Simulation summary

| Formula | Space group | System | Functional | Average volume per atom [Å3/atom] |
|---|---|---|---|---|
| HfTiWC2 | R3m | - | DFT (PBEsol) | 12.3 |
| ordered GaSe0.75S0.25 | P63mc | -2.4% (0001) biaxial strain | HSE06+D3(BJ) | 22.1 |
| CuAu-ordered GaP0.5As0.5 | - | -2% (001) biaxial strain | PET-OMat-S (machine-learned potential) | 21.8 |
| Ta2MnRh | P4/mmm | - | r2SCAN meta-GGA | 15.8 |